Simulation summary

According to vdW-DF2, MgTi4Ag2Zn (space group R-3m) has a cell volume (hexagonal axes) of 444.9 Å³ and a number of atoms in the cell of 24.
According to r²SCAN, C3 Ga1 Ta4 (space group P63/mmc) has a cell volume (Z = 2) of 202.9 Å³.
According to r²SCAN, Mn2Co3Al (space group Cmmm) has a cell volume of 136.6 Å³, a number of formula units Z of 2 and a volume per atom of 11.38 Å³.
At the r²SCAN level, Ba2 Ga5 Sn1 Sr3 (space group P-6m2) shows a cell volume of 317.8 Å³ and a number of atoms in the cell of 11.
At the PBE+U level, Li2MnNiO4 (space group Imma) shows a cell volume (32 atoms) of 284.5 Å³ and a volume per atom of 8.890 Å³.
According to GGA-PBEsol, Ba2Sr2HfZr3O12 (space group P4mm) has a cell volume of 286.4 Å³ and a number of formula units Z of 1.
According to PBEsol+D3, As3 Be4 K1 (space group P4/mmm) has a cell volume (8 atoms) of 132.7 Å³.
According to rigid-ion Morse (force field), O4 Ti1 Zr1 (space group C2) (remark: doubtful) has a cell volume (12 atoms) of 155.0 Å³ and a volume per atom of 12.91 Å³.
At the r²SCAN level, VFe3Ga (space group Cmcm) shows a cell volume of 247.8 Å³, a number of formula units Z of 4 and a volume per atom of 12.39 Å³.
At the r²SCAN level, Ag1 Bi1 F6 Sr1 (space group P42nm) shows a cell volume (Z = 2) of 333.9 Å³.
According to r2SCAN+rVV10, Hf1 Ra1 Se3 (space group Pnma) has a cell volume (Z = 4) of 582.2 Å³.
At the r2SCAN+rVV10 level, Na2 Se2 V1 (space group P-3m1) shows a cell volume (5 atoms) of 108.0 Å³.
According to r²SCAN, Y4CoSi2 (space group Pm) has a cell volume (Z = 3) of 486.8 Å³.
At the GGA-PBE level, Cr7 Mo6 (space group R-3m) shows a cell volume (hexagonal axes, Z = 3) of 533.1 Å³ and a volume per atom of 13.67 Å³.
At the r²SCAN level, Co6 Cu1 Ni5 (space group Immm) shows a cell volume (24 atoms) of 257.8 Å³ and a volume per atom of 10.74 Å³.
According to BEEF-vdW, In1 La2 Si1 (space group Amm2) has a cell volume (8 atoms) of 236.9 Å³ and a volume per atom of 29.62 Å³.
According to GGA-PBE, As1 Ca2 F1 (space group P-3m1) has a cell volume of 96.82 Å³ and a number of formula units Z of 1.
According to GGA-PBEsol, Al4 Ir1 Ni1 Pt1 Ru1 (space group Pmmm) has a cell volume (8 atoms) of 104.6 Å³.
At the SevenNet-l3i5 (machine-learned potential) level, Ga1 In3 Sb2 (space group P-3m1) shows a cell volume of 161.5 Å³ and a number of formula units Z of 1.
According to PET-OMat-S (machine-learned potential), Ge3 Sc4 Si5 (space group Cm) has a cell volume (24 atoms) of 419.2 Å³.
According to PBE+D3, Mg2CdAs2 (space group P-4m2) has a cell volume of 109.5 Å³ and a number of formula units Z of 1.
According to r2SCAN+rVV10, Hf1 Rb2 Se3 (space group Cmcm) has a cell volume (Z = 4) of 805.0 Å³.
According to GGA-PBEsol, Ge1 Si1 (space group R-3m) has a cell volume (hexagonal axes) of 512.2 Å³, a number of formula units Z of 12 and a volume per atom of 21.34 Å³.
According to LDA, Fe1 Mn1 Ni6 (space group P4/mmm) has a cell volume of 164.9 Å³ and a number of atoms in the cell of 16.